Calculated properties

Within DFT-r2SCAN, zirconium tin oxide (ZrSn2O6) in P-31m is found to have a frequency of the most intense IR-active phonon of 463 1/cm, an IIR of the strongest band of 3362 km/mol, a sum of IR intensities of 9431 km/mol and a maximum polar LO phonon wavenumber of 712 1/cm.
Na2B12H12 (sodium dodecaborate) in P21/c was studied in DFT-r2SCAN, where its frequency of the most intense IR-active phonon equals 2578 1/cm, its IIR of the strongest band equals 874 km/mol, its sum of IR intensities equals 4310 km/mol and its maximum polar LO phonon wavenumber equals 2593 1/cm.
tetragonal potassium antimony hexafluoride in P42/mcm was studied in DFT-r2SCAN, where its frequency of the most intense IR-active phonon equals 650 1/cm, its IIR of the strongest band equals 330 km/mol, its sum of IR intensities equals 1263 km/mol and its maximum polar LO phonon wavenumber equals 687 1/cm.
silver magnesium rhodium fluoride (AgMgRhF6) in P-31c was studied in DFT-r2SCAN, where its frequency of the most intense IR-active phonon equals 433 1/cm, its IIR of the strongest band equals 866 km/mol, its sum of IR intensities equals 1977 km/mol and its maximum polar LO phonon wavenumber equals 571 1/cm.
rock-salt lithium bromide was studied in DFT-r2SCAN, where its frequency of the most intense IR-active phonon equals 158 1/cm, its IIR of the strongest band equals 683 km/mol, its sum of IR intensities equals 683 km/mol and its maximum polar LO phonon wavenumber equals 335 1/cm. Experiment gives LiBr (Fm-3m) a zone-centre LO phonon of 325 cm⁻¹ (NaCl type, infrared reflectivity oscillator fit).
magnesium cadmium zinc telluride (MgCd2ZnTe4) in I-4 was studied in r2SCAN+rVV10 and r2SCAN, where its frequency of the most intense IR-active phonon equals 249 1/cm, its IIR of the strongest band equals 372 km/mol, its sum of IR intensities equals 1281 km/mol and its maximum polar LO phonon wavenumber equals 273 1/cm.
Within r2SCAN+U and HSE06, KVO(PO4) (potassium vanadyl phosphate) in P212121 is found to have a frequency of the most intense IR-active phonon of 1044 1/cm, an IIR of the strongest band of 877 km/mol, a sum of IR intensities of 4821 km/mol and a maximum polar LO phonon wavenumber of 1172 1/cm.
beta-zinc tetraborate was studied in DFT-r2SCAN, where its frequency of the most intense IR-active phonon equals 876 1/cm, its IIR of the strongest band equals 1922 km/mol, its sum of IR intensities equals 11779 km/mol and its maximum polar LO phonon wavenumber equals 1355 1/cm.
barium manganese oxide (Ba6Mn5O15) in R32 was studied in r2SCAN+U and HSE06, where its frequency of the most intense IR-active phonon equals 579 1/cm, its IIR of the strongest band equals 5616 km/mol, its sum of IR intensities equals 20117 km/mol and its maximum polar LO phonon wavenumber equals 692 1/cm.
Within DFT-r2SCAN, Zn2Ge2As3P in C2 is found to have a frequency of the most intense IR-active phonon of 328 1/cm, an IIR of the strongest band of 239 km/mol, a sum of IR intensities of 1342 km/mol and a maximum polar LO phonon wavenumber of 367 1/cm.
t-barium tin tetrafluoride was studied in r2SCAN+rVV10 and r2SCAN, where its frequency of the most intense IR-active phonon equals 144 1/cm, its IIR of the strongest band equals 595 km/mol, its sum of IR intensities equals 2071 km/mol and its maximum polar LO phonon wavenumber equals 460 1/cm.
Within r2SCAN+U, calcium cobalt scandium oxide (Ca3CoScO6) in R-3c is found to have a frequency of the most intense IR-active phonon of 372 1/cm, an IIR of the strongest band of 2129 km/mol, a sum of IR intensities of 7711 km/mol and a maximum polar LO phonon wavenumber of 674 1/cm.
Within r2SCAN+U+rVV10 and HSE06, C2H9FeNO7P2 in P-1 is found to have a frequency of the most intense IR-active phonon of 2537 1/cm, an IIR of the strongest band of 4789 km/mol, a sum of IR intensities of 19184 km/mol and a maximum polar LO phonon wavenumber of 3528 1/cm.
CaFe3O5 in Cmcm was studied in r2SCAN+U and HSE06, where its frequency of the most intense IR-active phonon equals 304 1/cm, its IIR of the strongest band equals 2588 km/mol, its sum of IR intensities equals 7904 km/mol and its maximum polar LO phonon wavenumber equals 710 1/cm.
Within DFT-r2SCAN, hafnium iron ruthenium silicide (HfFeRuSi) in F-43m is found to have a frequency of the most intense IR-active phonon of 217 1/cm, an IIR of the strongest band of 2162 km/mol, a sum of IR intensities of 4340 km/mol and a maximum polar LO phonon wavenumber of 338 1/cm.
Within r2SCAN+rVV10 and r2SCAN, SiOF2 in Pnna is found to have a frequency of the most intense IR-active phonon of 1058 1/cm, an IIR of the strongest band of 534 km/mol, a sum of IR intensities of 1522 km/mol and a maximum polar LO phonon wavenumber of 1178 1/cm.